First-principles data

copper nitride (Pm-3m, No. 221)
functional: revPBE+D3
unit cell volume: 53.52 Å³
number of formula units Z: 1

Br1 Cl6 Rb1 Ru1 (P1, No. 1)
functional: r²SCAN+rVV10
unit cell volume (Z = 1): 256.6 Å³

gold (I4/mmm, No. 139)
functional: DFT (LDA)
remark: doubtful: it relaxed to a cell whose proportions differ from the given one's by over 8%
unit cell volume (2 atoms): 33.67 Å³

B2 ScAl (Pm-3m)
functional: DFT (LDA)
unit cell volume: 36.29 Å³
number of atoms in the cell: 2

Ni21Pd7B (R-3)
functional: DFT (r2SCAN)
unit cell volume (hexagonal axes): 1007 Å³
number of atoms in the cell: 87

lithium thiophosphate (P-43m, No. 215)
functional: DFT (r2SCAN)
unit cell volume: 212.4 Å³
number of atoms in the cell: 8

Bi3 Cs1 Mg1 Zn3 (Pmm2, No. 25)
functional: DFT (PBEsol)
unit cell volume: 236.9 Å³
number of formula units Z: 1

Co1 Pd1 Pt1 (P3m1, No. 156)
functional: SevenNet-0 (machine-learned potential)
unit cell volume: 42.31 Å³
number of atoms in the cell: 3

As2 Li2 Th1 (P-3m1, No. 164)
functional: r²SCAN-L
unit cell volume (5 atoms): 110.7 Å³
volume per atom: 22.15 Å³

B2 NiTi (Pm-3m, No. 221)
functional: rSCAN
unit cell volume (2 atoms): 26.66 Å³
volume per atom: 13.33 Å³

C2 Si1 Zr1 (P6_3mc, No. 186)
functional: PET-OMat-S+D3(BJ) (machine-learned potential)
unit cell volume (Z = 2): 105.9 Å³
volume per atom: 13.24 Å³

N1 S3 Sc4 (Cmmm, No. 65)
functional: hybrid DFT (HSE06)
unit cell volume: 255.3 Å³
number of formula units Z: 2

Hg3Cd3Zn2S8 (R3m)
functional: r²SCAN+rVV10
unit cell volume (hexagonal axes, 48 atoms): 1136 Å³

Mo2 Nb1 Se2 Te4 (P3m1, No. 156)
functional: optPBE-vdW
unit cell volume: 235.8 Å³
number of atoms in the cell: 9

ScNi2As2 (I4/mmm)
functional: DFT (r2SCAN)
unit cell volume: 149.2 Å³
number of atoms in the cell: 10

Cs2Zn3S4 (P42/mcm)
functional: hybrid DFT (HSE06)
unit cell volume (Z = 2): 468.0 Å³

MgRhSb (F-43m)
functional: HISS
unit cell volume (12 atoms): 234.3 Å³
volume per atom: 19.52 Å³

Cs2 Se4 Tl1 V1 (I-42m, No. 121)
functional: MACE-MPA-0 (machine-learned potential)
unit cell volume: 591.8 Å³
number of atoms in the cell: 16

magnesium tin nitride (R3m, No. 160)
functional: PET-OMAD-S (machine-learned potential)
unit cell volume (hexagonal axes, Z = 3): 168.8 Å³

ordered KBa0.5Sr0.5I3 (C2/m, No. 12)
functional: DFT (r2SCAN)
unit cell volume: 926.8 Å³
number of atoms in the cell: 20
volume per atom: 46.34 Å³

ZnHgBa4Cu2O8 (I4/mmm)
functional: DFT (r2SCAN)
unit cell volume: 572.5 Å³
number of formula units Z: 2

Na2ScSbS4 (P2/m)
functional: WC
unit cell volume: 168.7 Å³
number of atoms in the cell: 8
volume per atom: 21.09 Å³

As1 Cu1 Si1 Zr1 (P4/nmm, No. 129)
functional: DFT (r2SCAN)
unit cell volume: 129.1 Å³
number of formula units Z: 2

Fe1 Ir1 Pd2 (Fm-3m, No. 225)
functional: DFT (PBEsol)
unit cell volume (16 atoms): 226.1 Å³

KLa2Ga3Ge5As4O2 (P2/m)
functional: hybrid DFT (HSE06)
unit cell volume (Z = 2): 774.9 Å³

As4 In5 P1 (R3m, No. 160)
functional: DFT (PBEsol)
unit cell volume (hexagonal axes): 830.1 Å³
number of formula units Z: 3

As1 Bi1 O6 Ra1 Sr1 (R3, No. 146)
functional: PET-MAD-S 1.6 (machine-learned potential)
unit cell volume (hexagonal axes, 30 atoms): 434.4 Å³

Cd1 Ga1 P1 S1 (R3m, No. 160)
functional: DFT (r2SCAN)
unit cell volume (hexagonal axes, Z = 3): 269.8 Å³

Al1 Ge1 Sb1 (P-3m1, No. 164)
functional: PET-MAD-S 1.6 (machine-learned potential)
unit cell volume (6 atoms): 167.4 Å³

F6 Hg1 Ni1 (R-3, No. 148)
functional: r²SCAN+rVV10
unit cell volume (hexagonal axes, Z = 3): 291.6 Å³

Cl2 Co1 O2 Sr2 (I4/mmm, No. 139)
functional: DFT (PBE)
unit cell volume: 254.7 Å³
number of formula units Z: 2
volume per atom: 18.19 Å³

ordered In0.25Al0.75P0.5Sb0.5 (Cm, No. 8)
functional: SCAN0
unit cell volume (16 atoms): 406.4 Å³
volume per atom: 25.40 Å³